1. AlNaSiO4 [P1]: r2SCAN+rVV10 unit cell volume 575.8 Å³, number of formula units Z 6
2. Ni2Fe3Ta [Fmm2]: GGA-PBEsol unit cell volume 292.9 Å³, number of formula units Z 4, volume per atom 12.20 Å³
3. Ti2VN3 [I4/mmm]: GGA-PBEsol unit cell volume 108.2 Å³, number of formula units Z 2, volume per atom 9.019 Å³
4. Ga2CdSiAs4 [I-42m]: GGA-PBEsol unit cell volume 370.9 Å³, number of formula units Z 2
5. ZrCo2Sb2 [P-3m1]: GGA-PBEsol unit cell volume (Z = 1) 89.12 Å³, volume per atom 17.82 Å³
6. RuIrO4 [I41md]: r²SCAN unit cell volume (Z = 4) 252.0 Å³
7. HfCaO3 [R-3c]: PET-MAD-S 1.6 (machine-learned potential) unit cell volume (hexagonal axes) 386.9 Å³, number of formula units Z 6
8. Rh2Ni4FeMn [P4mm]: r²SCAN unit cell volume (8 atoms) 95.84 Å³
9. Pt5La [Cmmm]: GGA-PBEsol unit cell volume (12 atoms) 219.0 Å³
10. orthorhombic perovskite AlScO3: r2SCAN+rVV10 unit cell volume 184.4 Å³, number of atoms in the cell 20
11. Ag4AsF [R-3m]: GGA-PBEsol unit cell volume (hexagonal axes) 299.0 Å³, number of atoms in the cell 18
12. γ′-Ni4N: GGA-PBEsol unit cell volume (5 atoms) 49.56 Å³
13. VNb3Ta2N6 [P-6m2]: PET-OMat-S (machine-learned potential) unit cell volume (12 atoms) 126.2 Å³
14. Sr2RbSbO5 [Immm]: r²SCAN unit cell volume 289.1 Å³, number of atoms in the cell 18, volume per atom 16.06 Å³
15. Mg3CdB8 [P6/mmm]: GGA-PBEsol unit cell volume 117.9 Å³, number of formula units Z 1, volume per atom 9.829 Å³
16. PdB [P-3m1]: PET-OMAD-S (machine-learned potential) unit cell volume 43.30 Å³, number of atoms in the cell 4
17. Co8Mn4Nd [I4/mmm]: GGA-PBE unit cell volume (26 atoms) 322.9 Å³, volume per atom 12.42 Å³
18. Ni3FeLi2O8 [R-3m]: GGA-PBE (remark: doubtful) unit cell volume (hexagonal axes, 42 atoms) 399.2 Å³
19. antiperovskite ZnCNi3: GGA-PBEsol unit cell volume 51.47 Å³, number of formula units Z 1, volume per atom 10.29 Å³
20. RhAgTe4 [P2/m]: r2SCAN+rVV10 unit cell volume (Z = 1) 157.6 Å³
21. Ag3RhSr4 [R-3m]: r²SCAN unit cell volume (hexagonal axes, Z = 3) 667.0 Å³, volume per atom 27.79 Å³
22. AlTi3 [P6_3/mmc]: EAM (force field) unit cell volume (8 atoms) 137.6 Å³, volume per atom 17.20 Å³
23. MgSr [Pm-3m]: PET-OMAD-S (machine-learned potential) unit cell volume (Z = 1) 70.16 Å³
24. ScPdSn [F-43m]: GGA-PBEsol unit cell volume 252.9 Å³, number of formula units Z 4